Calculated properties

According to DFT-PBE, K2Cd2Cl3I3 (P-4m2) has a volume of the conventional unit cell (10 atoms) of 386.8 Å³ and a volume per atom of 38.68 Å³. According to MS0, HfAgSi2 (No. 129) has a cell volume V of 131.3 Å³ and a number of formula units Z of 2. At the PET-OMAD-S (machine-learned potential) level, ordered Al0.5In0.5P (No. 156) shows a cell volume of 254.2 Å³, a number of atoms in the cell of 12 and a volume per atom of 21.18 Å³. According to PBE+U, V5MnO9F3 (Amm2) has a unit-cell volume (Z = 2) of 409.7 Å³. According to WC, 2H-CuYO2 (P63/mmc) has a cell volume V of 121.5 Å³, a number of atoms in the cell of 8 and a volume per atom of 15.19 Å³. According to DFT (r2SCAN), WC-type MoP has a volume of the conventional unit cell (Z = 1) of 28.85 Å³. According to DFT-PBEsol, SrCuGa (P63/mmc) has a conventional cell volume of 137.2 Å³ and a number of formula units Z of 2. At the r2SCAN+rVV10 level, Sn3O2 (No. 166) shows a cell volume (hexagonal axes) of 300.8 Å³ and a number of formula units Z of 3. According to SevenNet-0 (machine-learned potential), Rb2MgO2 (Ibam) has a conventional cell volume of 398.4 Å³ and a number of formula units Z of 4. According to BEEF-vdW, Ag2ZnSiSe2Te2 (No. 5) has a volume of the conventional unit cell (Z = 2) of 455.3 Å³. At the DFT (r2SCAN) level, Hf2RuPdBi2 (No. 122) shows a volume of the conventional unit cell of 527.0 Å³ and a number of formula units Z of 4. At the DFT (r2SCAN) level, LaCuF6 (No. 148) shows a unit cell volume (hexagonal axes, 24 atoms) of 342.3 Å³. At the DFT-PBE level, TaVNbN3 (No. 143) shows a unit cell volume of 131.4 Å³ and a number of atoms in the cell of 12. According to DFT (r2SCAN), Rb3HgF5 (No. 123) has a volume of the conventional unit cell of 196.0 Å³ and a number of atoms in the cell of 9. According to DFT (r2SCAN), Ba2CdReO6 (Fm-3m) has a unit cell volume of 580.0 Å³, a number of atoms in the cell of 40 and a volume per atom of 14.50 Å³. According to DFT (r2SCAN), MoSi (No. 62) has a unit cell volume of 119.9 Å³ and a number of formula units Z of 4. At the DFT (LDA) level, Ga2PBr (R3m) shows a unit cell volume (hexagonal axes, 12 atoms) of 298.2 Å³. According to DFT-PBEsol, CdHgZn2S4 (No. 156) has a unit cell volume of 175.9 Å³, a number of formula units Z of 1 and a volume per atom of 21.98 Å³. According to DFT (r2SCAN), La2Y2Sn2O (No. 139) has a unit-cell volume of 377.6 Å³ and a number of atoms in the cell of 14. At the vdW-DF-cx level, monoclinic KClO3 (No. 11) shows a unit cell volume (10 atoms) of 175.2 Å³ and a volume per atom of 17.52 Å³. At the DFT (r2SCAN) level, TlSCN (No. 57) shows a unit cell volume of 347.5 Å³, a number of formula units Z of 4 and a volume per atom of 21.72 Å³. According to DFT (LDA), PbSiCO (No. 156) has a unit cell volume of 56.42 Å³ and a number of formula units Z of 1. According to r2SCAN+D3, 211 MAX phase V2AlC has a cell volume V (Z = 2) of 93.04 Å³. At the DFT (LDA) level, MgBiO3 (No. 148) shows a volume of the unit cell (hexagonal axes) of 403.8 Å³ and a number of atoms in the cell of 30. At the SevenNet-0 (machine-learned potential) level, Mg4Zr4Pd7Pt (No. 8) shows a conventional cell volume (Z = 2) of 588.7 Å³. At the HISS level, Ti2O (No. 136) shows a cell volume of 71.56 Å³, a number of atoms in the cell of 6 and a volume per atom of 11.93 Å³. According to DFT (r2SCAN), La4InSnSi4 (No. 83) has a unit cell volume of 256.3 Å³ and a number of formula units Z of 1. At the DFT-PBEsol level, ordered NbMnNiAl0.75Ga0.25 (No. 215) shows a volume of the conventional unit cell of 207.4 Å³ and a number of atoms in the cell of 16. According to MACE-MPA-0 (machine-learned potential), InPd5As (No. 123) has a volume of the unit cell (7 atoms) of 116.7 Å³. At the DFT (r2SCAN) level, HfZr2N3 (No. 10) shows a cell volume (12 atoms) of 142.9 Å³. At the MACE-MPA-0 (machine-learned potential) level, NbZrO4 (No. 115) shows a volume of the unit cell of 67.84 Å³, a number of formula units Z of 1 and a volume per atom of 11.31 Å³. At the DFT (r2SCAN) level, Cd2SiTe4 (I-42m) shows a unit cell volume (14 atoms) of 489.2 Å³.